Calculated properties

PBEsol run on AgAlSeSO8 (Cm) finished: volume of the unit cell (Z = 2) = 306.7 Å³
HSE06 run on BaTiP2 (R-3m) finished: volume of the unit cell (hexagonal axes) = 269.9 Å³, number of formula units Z = 3
PBE run on Ti3NiO6 (R3) finished: cell volume (hexagonal axes) = 313.2 Å³, number of formula units Z = 3
r2SCAN run on Y2Ni2Ga (Immm) finished: unit-cell volume (Z = 2) = 183.5 Å³, volume per atom = 18.35 Å³
r2SCAN run on CuMnSe2 (R3m) finished: unit cell volume (hexagonal axes, Z = 3) = 238.9 Å³, volume per atom = 19.91 Å³
r2SCAN run on Na2HgF4 (C2/m) finished: conventional cell volume (Z = 2) = 206.6 Å³, volume per atom = 14.75 Å³
rVV10 run on C11H7N (P21) finished: unit cell volume (Z = 2) = 374.1 Å³
PET-OMAD-S (machine-learned potential) run on GaAl3P2NAs (Pm) finished: volume of the conventional unit cell (Z = 1) = 144.0 Å³, volume per atom = 18.00 Å³
MACE-MPA-0 (machine-learned potential) run on TiNb2Al (P42/mmc) finished: conventional cell volume = 139.1 Å³, number of atoms in the cell = 8
r2SCAN run on BaSrZn2O4 (Pmn21) finished: conventional cell volume = 234.4 Å³, number of formula units Z = 2
PET-OMat-S (machine-learned potential) run on RuGe (Pm-3m) finished: cell volume V (Z = 1) = 27.97 Å³
r2SCAN+rVV10 run on C12H15FN2O4 (C2) finished: cell volume (Z = 4) = 1118 Å³
SevenNet-0 (machine-learned potential) run on β-Mg3As2 finished: cell volume V (5 atoms) = 108.7 Å³
PBEsol run on Li2HgS2 (I4/mmm) finished: unit cell volume (10 atoms) = 202.8 Å³
PBEsol run on Nb3Ag (Fm-3m) finished: cell volume V = 277.3 Å³, number of formula units Z = 4
PET-MAD-S 1.6 (machine-learned potential) run on W2CSi (Imm2) finished: cell volume (8 atoms) = 102.0 Å³, volume per atom = 12.75 Å³
r2SCAN run on Sr2Ta2O5(SO4)2 (Cmce) finished: cell volume = 1111 Å³, number of atoms in the cell = 76
PET-OMat-S (machine-learned potential) run on Hf2NiAl (Pmm2) finished: volume of the conventional unit cell = 70.36 Å³, number of formula units Z = 1
r2SCAN run on TaW3B4 (Pm) finished: unit cell volume (Z = 1) = 84.48 Å³
PBEsol run on ZrTi2N2O (I4mm) finished: unit cell volume (12 atoms) = 123.8 Å³
PBEsol+U run on B2 MgSc finished: conventional cell volume (2 atoms) = 45.26 Å³
PBEsol run on HfTi2S6 (C2/m) finished: volume of the unit cell = 362.2 Å³, number of atoms in the cell = 18, volume per atom = 20.12 Å³
PBE run on HfNbTi2O8 (Cm) finished: conventional cell volume = 320.2 Å³, number of atoms in the cell = 24, volume per atom = 13.34 Å³
PBEsol run on CoPdNi2 (P4/mmm) finished: unit cell volume = 46.27 Å³, number of atoms in the cell = 4
r2SCAN run on Ag5In4 (P-1) finished: volume of the unit cell (9 atoms) = 181.0 Å³
PBEsol run on TlAsF6 (R-3) finished: unit-cell volume (hexagonal axes, 24 atoms) = 375.0 Å³
PBEsol run on Sc4AsPSb2 (P4/mmm) finished: unit cell volume (8 atoms) = 174.4 Å³
r2SCAN run on Ra2ZnF6 (P-3m1) finished: unit-cell volume = 139.5 Å³, number of atoms in the cell = 9
r2SCAN run on InAlNSb (P3m1) finished: cell volume (Z = 1) = 86.55 Å³
optPBE-vdW run on Ta2WMo2C5 (P3m1) finished: unit cell volume (10 atoms) = 110.2 Å³
LDA run on V2WGe6 (C222) finished: conventional cell volume = 254.7 Å³, number of atoms in the cell = 18
r2SCAN run on Sr3W2N6 (I4/mmm) finished: cell volume = 326.7 Å³, number of formula units Z = 2